Simulation summary

* LaRh3PtB in P6/mmm: r²SCAN imaginary dielectric function ε_2 (interband only) at 0.5 eV 70, imaginary dielectric function ε_2 (interband only) at 0.75 eV 47, imaginary dielectric function ε_2 (interband only) at 1 eV 35, imaginary dielectric function ε_2 (interband only) at 1.25 eV 28, imaginary dielectric function ε_2 (interband only) at 1.5 eV 24, imaginary dielectric function ε_2 (interband only) at 2 eV 24
* Pd2Au7 in P-31m: r²SCAN imaginary dielectric function ε_2 (interband only) at 0.5 eV 13, imaginary dielectric function ε_2 (interband only) at 0.75 eV 20, imaginary dielectric function ε_2 (interband only) at 1 eV 16, imaginary dielectric function ε_2 (interband only) at 1.25 eV 16, imaginary dielectric function ε_2 (interband only) at 1.5 eV 16, imaginary dielectric function ε_2 (interband only) at 2 eV 12
* Pd5ZnAl2 in I4/mmm: r²SCAN imaginary dielectric function ε_2 (interband only) at 0.5 eV 29, imaginary dielectric function ε_2 (interband only) at 0.75 eV 19, imaginary dielectric function ε_2 (interband only) at 1 eV 26, imaginary dielectric function ε_2 (interband only) at 1.25 eV 27, imaginary dielectric function ε_2 (interband only) at 1.5 eV 18, imaginary dielectric function ε_2 (interband only) at 2 eV 14
* ZrZn12 in I4/mmm: r²SCAN imaginary dielectric function ε_2 (interband only) at 0.5 eV 53, imaginary dielectric function ε_2 (interband only) at 0.75 eV 40, imaginary dielectric function ε_2 (interband only) at 1 eV 31, imaginary dielectric function ε_2 (interband only) at 1.25 eV 27, imaginary dielectric function ε_2 (interband only) at 1.5 eV 26, imaginary dielectric function ε_2 (interband only) at 2 eV 27
* PdCu7 in Fm-3m: r²SCAN imaginary dielectric function ε_2 (interband only) at 0.5 eV 101, imaginary dielectric function ε_2 (interband only) at 0.75 eV 74, imaginary dielectric function ε_2 (interband only) at 1 eV 24, imaginary dielectric function ε_2 (interband only) at 1.25 eV 17, imaginary dielectric function ε_2 (interband only) at 1.5 eV 14, imaginary dielectric function ε_2 (interband only) at 2 eV 13
* ZrTiCoIr in F-43m: r²SCAN imaginary dielectric function ε_2 (interband only) at 3 eV 21, imaginary dielectric function ε_2 (interband only) at 5 eV 14
* Sc3AgZn8 in P3m1: r²SCAN imaginary dielectric function ε_2 (interband only) at 0.5 eV 80, imaginary dielectric function ε_2 (interband only) at 0.75 eV 56, imaginary dielectric function ε_2 (interband only) at 1 eV 44, imaginary dielectric function ε_2 (interband only) at 1.25 eV 33, imaginary dielectric function ε_2 (interband only) at 1.5 eV 31, imaginary dielectric function ε_2 (interband only) at 2 eV 17
* La3Al4Sn2 in C2/m: r²SCAN imaginary dielectric function ε_2 (interband only) at 0.5 eV 14, imaginary dielectric function ε_2 (interband only) at 0.75 eV 19, imaginary dielectric function ε_2 (interband only) at 1 eV 27, imaginary dielectric function ε_2 (interband only) at 1.25 eV 31, imaginary dielectric function ε_2 (interband only) at 1.5 eV 30, imaginary dielectric function ε_2 (interband only) at 2 eV 16
* RhS4 in P21/c: r²SCAN+rVV10 imaginary dielectric function ε_2 (interband only) at 0.5 eV 27, imaginary dielectric function ε_2 (interband only) at 0.75 eV 13, imaginary dielectric function ε_2 (interband only) at 1 eV 6.0, imaginary dielectric function ε_2 (interband only) at 1.25 eV 3.3, imaginary dielectric function ε_2 (interband only) at 1.5 eV 4.7, imaginary dielectric function ε_2 (interband only) at 2 eV 11
* Y3CuTe2 in C2/m: r²SCAN+rVV10 imaginary dielectric function ε_2 (interband only) at 3 eV 8.4, imaginary dielectric function ε_2 (interband only) at 5 eV 9.1
* PtCuGa2 in P-1: r²SCAN imaginary dielectric function ε_2 (interband only) at 3 eV 12, imaginary dielectric function ε_2 (interband only) at 5 eV 7.6
* Nb5Ru6Sb in Immm: r²SCAN imaginary dielectric function ε_2 (interband only) at 3 eV 31, imaginary dielectric function ε_2 (interband only) at 5 eV 14